DFT results

At the r2SCAN meta-GGA level, SrRhGa4 [Pmma] shows a ρ (I ∥ a) at 300 K of 35 micro-ohm cm, a b-axis resistivity at 300 K of 24 micro-ohm cm and a resistivity ρc at T = 300 K of 46 micro-ohm cm.

At the PBEsol+SOC level, Y3Rh2PdSn3 [P-62m] shows a ρ (I ∥ a) at 300 K of 54 micro-ohm cm and a resistivity ρc at T = 300 K of 17 micro-ohm cm.

According to r2SCAN meta-GGA, NiPdSi [P-62m] has a ρ (I ∥ a) at 300 K of 19 micro-ohm cm and a resistivity ρc at T = 300 K of 16 micro-ohm cm.

At the r2SCAN meta-GGA level, tetragonal lanthanum carbide shows a ρ (I ∥ a) at 300 K of 20 micro-ohm cm and a resistivity ρc at T = 300 K of 12 micro-ohm cm.

According to r2SCAN meta-GGA, CaIr2Si2 [I4/mmm] has a ρ (I ∥ a) at 300 K of 13 micro-ohm cm and a resistivity ρc at T = 300 K of 8.8 micro-ohm cm.

At the r2SCAN meta-GGA level, dinickel boride (Ni2B) [I4/mcm] shows a ρ (I ∥ a) at 300 K of 9.7 micro-ohm cm and a resistivity ρc at T = 300 K of 6.2 micro-ohm cm. When it is measured, the resistivity is 14 μΩ cm (298 K).

According to r2SCAN meta-GGA, Ru3Al2B2 [Cmmm] has a ρ (I ∥ a) at 300 K of 35 micro-ohm cm, a b-axis resistivity at 300 K of 81 micro-ohm cm and a resistivity ρc at T = 300 K of 32 micro-ohm cm.

According to PBEsol+SOC, Pt2In3 [P-3m1] has a ρ (I ∥ a) at 300 K of 8.8 micro-ohm cm and a resistivity ρc at T = 300 K of 18 micro-ohm cm.